DFT results

LDA run on BaTa2O6 (P-31m) (remark: doubtful: it includes the strain energy of another functional's geometry) finished: formation energy per atom = -3.35 eV/atom
r2SCAN run on MgCuP (P4/nmm, No. 129) finished: formation energy per atom = -0.49 eV/atom
r2SCAN run on WPt₅Cu₄ (P4/mmm, No. 123) finished: formation energy per atom = -0.20 eV/atom
r2SCAN run on Hg₂Ge₂P₃Bi (C2, No. 5) finished: formation energy per atom = 0.10 eV/atom
r2SCAN run on CeAu4Zn2 (I4/mmm) finished: formation energy per atom = -0.54 eV/atom
r2SCAN run on La₂RhSi₃ (P6/mmm, No. 191) finished: formation energy per atom = -0.99 eV/atom
r2SCAN run on TaNi₆Cu (P6̄m2, No. 187) finished: formation energy per atom = -0.10 eV/atom
OFR2 run on Ga₅N₂PAs₂ (R3m, No. 160) (remark: doubtful: it includes the strain energy of another functional's geometry) finished: formation energy per atom = -0.23 eV/atom
r2SCAN run on PdCu₂Ga₃ (Pmc2₁, No. 26) finished: formation energy per atom = -0.24 eV/atom
r2SCAN run on Na₅AlO₄ (Pbca, No. 61) finished: formation energy per atom = -1.99 eV/atom
r2SCAN+SOC run on MgLaGa₄ (F4̄3m, No. 216) finished: formation energy per atom = -0.29 eV/atom
r2SCAN run on Pt₂Be₂In (I4/mmm, No. 139) finished: formation energy per atom = -0.34 eV/atom
optB86b-vdW run on Tl₂In (P6₃/mmc, No. 194) finished: formation energy per atom = 0.01 eV/atom
r2SCAN run on FeRhPt₂ (P4/mmm, No. 123) finished: formation energy per atom = -0.20 eV/atom
r2SCAN run on NaScSi₂O₆ pyroxene finished: formation energy per atom = -3.16 eV/atom
r2SCAN run on Ta₂V₃C₄ (C2/m, No. 12) finished: formation energy per atom = -0.66 eV/atom